Cl6 Cs1 P1 in C2/c, No. 15; r²SCAN+rVV10; cell volume (Z = 4) 846.1 Å³; volume per atom 26.44 Å³
Al2 Se4 Zn1 in P-42m, No. 111; r2SCAN meta-GGA; volume of the unit cell 167.4 Å³; number of formula units Z 1
BaPdAs2 in Cmcm; SevenNet-l3i5 (machine-learned potential); unit cell volume (16 atoms) 385.8 Å³
Cs3 O5 Ru1 in Ibam, No. 72; r2SCAN meta-GGA; conventional cell volume (Z = 4) 831.6 Å³
SrMn2As2 in P-3m1; r2SCAN meta-GGA; conventional cell volume (5 atoms) 116.1 Å³; volume per atom 23.22 Å³
Br2 C16 Pr1 in Imma, No. 74; r²SCAN+rVV10; volume of the conventional unit cell 1132 Å³; number of atoms in the cell 76
Cs4 F12 Ni3 Pb1 in R-3m, No. 166; PBE+U; unit-cell volume (hexagonal axes, 60 atoms) 1114 Å³; volume per atom 18.57 Å³
scheelite LaNbO4; r2SCAN meta-GGA; volume of the conventional unit cell (Z = 4) 339.8 Å³
Ag2 Cl6 Cu1 Rh1 in P1, No. 1; r²SCAN+rVV10; unit cell volume 208.9 Å³; number of atoms in the cell 10; volume per atom 20.89 Å³
ordered Ga0.5Al0.5N in P3m1, No. 156; DFT (PBEsol); conventional cell volume 43.68 Å³; number of atoms in the cell 4
Br1 K1 O6 Pd1 in P312, No. 149; BEEF-vdW; unit cell volume 138.1 Å³; number of atoms in the cell 9
B32 C16 La16 Mn1 Pd31 in I-42m, No. 121; DFT (PBEsol); volume of the unit cell (Z = 2) 2506 Å³